Computed values

AgIrLa2Ge4 (Amm2, no. 38)
functional: r2SCAN
NN Ir–Ge separation: 2.42 Å
NN Ag–Ge separation: 2.49 Å
NN La–Ge separation: 3.25 Å
NN La–Ag separation: 3.31 Å

Ba2Sc2Bi2S (I4/mmm)
functional: r²SCAN+rVV10
NN Sc–S separation: 2.47 Å
NN Ba–S separation: 3.10 Å
NN Sc–Bi separation: 3.24 Å

HgAu2Th (Fm-3m, no. 225)
functional: r2SCAN
NN Au–Hg separation: 3.08 Å
NN Th–Au separation: 3.08 Å

KLiY2Te4 (Cmcm)
functional: r²SCAN+rVV10
NN Li–Te separation: 2.67 Å
NN Y–Te separation: 3.07 Å
NN K–Te separation: 3.42 Å

Ti2Te3 (R-3c, no. 167)
functional: r²SCAN+rVV10
NN Ti–Te separation: 2.79 Å

Bi2Pd5Sr (Immm, no. 71)
functional: r2SCAN
NN Pd–Bi separation: 2.69 Å
NN Sr–Pd separation: 3.34 Å

Pt3Ti2Mg (P4/mmm, no. 123)
functional: r2SCAN
NN Ti–Pt separation: 2.73 Å
NN Mg–Pt separation: 2.78 Å

Bi3Ca (P-1, no. 2)
functional: r²SCAN+rVV10
Bi–Bi nearest-neighbor distance: 3.01 Å
NN Ca–Bi separation: 3.34 Å

ReSrRa2O6 (R-3, no. 148)
functional: r2SCAN
NN Re–O separation: 1.92 Å
NN Sr–O separation: 2.42 Å
NN Ra–O separation: 2.93 Å

AlCuSc (P-62m, no. 189)
functional: r2SCAN
NN Cu–Al separation: 2.49 Å
NN Sc–Cu separation: 2.75 Å

PuMnLiO6 (P-31c, no. 163)
functional: r²SCAN+U
NN Mn–O separation: 1.90 Å
NN Pu–O separation: 2.00 Å
NN Li–O separation: 2.22 Å

ordered Mn2Ga0.5Al2.5 (C2/m, no. 12)
functional: r2SCAN
NN Mn–Ga separation: 2.54 Å
NN Mn–Al separation: 2.57 Å